DFT results

Compound, Space group, System, Functional, Result
Sc5MgPd4, P4/mmm, -, DFT (r2SCAN), ΔE_hull 19 meV/atom; cohesive energy per atom 4.56 eV atom⁻¹; total DOS at the Fermi energy 0.69 per eV per atom; Sommerfeld constant without mass enhancement 16.2 mJ/(mol K²); mass per unit volume 5.88 g/cm³
delafossite PdCoO2, -, -, DFT (r2SCAN), wavenumber of the lowest-lying optical phonon at the Brillouin zone centre (negative if imaginary) 162.8 cm⁻¹; orientation-averaged linear thermal expansion coefficient αL(300 K) 5.823 ppm/°C; CTE perpendicular to c at room temperature 6.837 ppm/°C; c-axis coefficient of thermal expansion (CTE) at room temperature 3.794 ppm/°C; Grüneisen parameter at room temperature 1.369; Cp(300 K) 71.08 J/(mol K)
HfZrV2Se8, P2/m, at 1 GPa, PBEsol+DMFT, coefficient of the T-linear term in the electronic heat capacity 57.92 mJ/(mol K²)
Ni5GaAs, P4/mmm, -, PBEsol+DMFT, coefficient of the T-linear term in the electronic heat capacity 3.528 mJ/(mol K²)